First-principles data

Q: What does DFT (r2SCAN) give for La2CoIr4As3 (P-4m2)?
A: The 5d orbital population per Ir atom (occupied states) is 7.9, the centroid of the occupied Ir 5d PDOS (EF = 0) is -3.36 eV, the 4s orbital population per As atom (occupied states) is 1.5, the centroid of the occupied As 4s PDOS (EF = 0) is -12.58 eV, the 4p orbital population per As atom (occupied states) is 3.5 and the centroid of the occupied As 4p PDOS (EF = 0) is -5.10 eV.

Q: What does DFT (r2SCAN) give for CrCo₂ZnN (chromium cobalt zinc nitride) (P4/mmm, no. 123)?
A: The 3d orbital population per Cr atom (occupied states) is 5.1, the centroid of the occupied Cr 3d PDOS (EF = 0) is -2.52 eV, the 3d orbital population per Co atom (occupied states) is 7.8, the centroid of the occupied Co 3d PDOS (EF = 0) is -2.13 eV, the 3d orbital population per Zn atom (occupied states) is 10 and the centroid of the occupied Zn 3d PDOS (EF = 0) is -7.45 eV.

Q: What does r²SCAN+rVV10 give for FrAs₄O₆Br (P6/mmm, no. 191)?
A: The 4p orbital population per Br atom (occupied states) is 5.6 and the band center ε_4p − E_VBM of occupied Br states is -1.15 eV.

Q: What does r²SCAN+rVV10 give for ordered W₀.₅Mo₀.₅SeS (P3m1, no. 156)?
A: The 3p orbital population per S atom (occupied states) is 4.3 and the band center ε_3p − E_VBM of occupied S states is -4.22 eV.

Q: What does DFT (r2SCAN) give for Mg5In (Cm)?
A: The 5s orbital population per In atom (occupied states) is 1.6, the centroid of the occupied In 5s PDOS (EF = 0) is -5.54 eV, the 5p orbital population per In atom (occupied states) is 3.3 and the centroid of the occupied In 5p PDOS (EF = 0) is -2.91 eV.

Q: What does DFT (r2SCAN) give for intermetallic SrAu₂GaAl (P4/nmm, no. 129)?
A: The 3p orbital population per Al atom (occupied states) is 2.5 and the centroid of the occupied Al 3p PDOS (EF = 0) is -3.05 eV.

Task: estimate the DFT (r2SCAN) result for intermetallic Sc₃RuPt₂ (P3̄m1, no. 164).
Answer: 3d orbital population per Sc atom (occupied states) 1.8, centroid of the occupied Sc 3d PDOS (EF = 0) -2.90 eV, 4d orbital population per Ru atom (occupied states) 7.6, centroid of the occupied Ru 4d PDOS (EF = 0) -2.17 eV, 5d orbital population per Pt atom (occupied states) 9.0 and centroid of the occupied Pt 5d PDOS (EF = 0) -4.10 eV

Q: What does DFT (r2SCAN) give for LuAlCO (P6₃mc, no. 186)?
A: The 5d orbital population per Lu atom (occupied states) is 1.6, the band center ε_5d − E_VBM of occupied Lu states is -4.31 eV, the 4f orbital population per Lu atom (occupied states) is 14, the band center ε_4f − E_VBM of occupied Lu states is -3.69 eV, the 3p orbital population per Al atom (occupied states) is 1.3 and the band center ε_3p − E_VBM of occupied Al states is -5.25 eV.